Computed values

Q: What does r2SCAN + spin-orbit coupling give for In2GeSe4 [No. 12] (remark: The undoped crystal's own electrons and holes change the coefficient by 10 μV/K or more up to 10¹⁹ per cm³ at 600 K and up to 10²⁰ at 900 K, and the second set's often at heavier doping and lower temperature too. Those values, of which some even have their sign reversed, hang on the gap, and on giving electrons and holes the same relaxation time. r2SCAN usually makes a gap too narrow. HSE06 gives these bands a gap of 0.56 eV)?
A: The intrinsic σ/τ at room temperature is 0.013 ×10¹⁸ per Ω m s, the intrinsic σ/τ at 600 K is 0.60 ×10¹⁸ per Ω m s and the intrinsic σ/τ at 900 K is 2.8 ×10¹⁸ per Ω m s.

Task: estimate the r²SCAN result for BaIrSnGe2 (barium iridium tin germanide) [No. 107].
Answer: Drude plasma energy ħΩ_p 3.95 eV, Fermi velocity vF (rms) 6.49 ×10⁵ m/s, electrical resistivity times electron MFP 21.7 ×10⁻¹⁶ Ω m², lowest plasma frequency ωp 3.74 eV, highest plasma frequency ωp in any direction 4.33 eV and ρλ product along the best axis 17.3 ×10⁻¹⁶ Ω m²

Q: What does r2SCAN+rVV10 give for ZrO2 (001) [P42/nmc]/Rb2PtS2 (001) [Immm]?
A: The W_sep is 0.360 J/m², the shortest interatomic distance across the interface is 3.01 Å and the dipole-induced potential shift at the interface is 1.57 eV.

Task: estimate the r²SCAN result for Cu2GaAlSe4 (copper gallium aluminum selenide) [No. 82].
Answer: εs 10.3

Task: estimate the r²SCAN result for OsAl2 intermetallic [No. 139] (300 K).
Answer: phonon frequency below which 50% of the heat is carried 93 1/cm and phonon frequency below which 90% of the heat is carried 291 1/cm

Q: What does r²SCAN give for Mn2FeAl intermetallic [No. 47]?
A: The CIE L* is 80, the CIELAB red-green coordinate a* is 1, the CIE 1976 b* coordinate is 3 and the C* is 3.

Task: estimate the r2SCAN + spin-orbit coupling result for AgRhSe2 (silver rhodium selenide) [No. 194].
Answer: valence-band spin splitting 0.00 meV, coefficient α of the SOC-induced valence-band spin splitting 0.00 eV Å, spin-splitting energy ΔE (CB) 0.00 meV and CB spin-splitting coefficient α 0.00 eV Å

Task: estimate the r2SCANh result for Ba4SrO5 (barium strontium oxide) [No. 87].
Answer: εs 45.1

Task: estimate the r2SCAN+rVV10 result for the Sn (100)–N-ended TaN (0001) (tungsten carbide structure) interface.
Answer: W_sep 2.08 J/m², Wad (capped at 2γ_metal) 1.19 J/m², contact angle θ 0 degrees and interfacial distance 1.96 Å

Task: estimate the r2SCAN+DMFT at 600 K with a fixed double counting result for Sc3ZrCo3Pd4Sn4 [No. 160] (double counting: fixed, bands: r2scan, kelvin: 600).
Answer: magnetic-ion contribution to the states at the poorer edge of the DMFT gap (0 if there is no gap or a wide band sets it) 0.00 %

Task: estimate the PBEsol result for InAsS3Se [No. 1].
Answer: Debye temperature (elastic) 180.1 K

Task: estimate the HSE06 result for a randomly mixed alloy of Hf0.1Ti0.9S3 [No. 11].
Answer: calculated E_gap 1.15 eV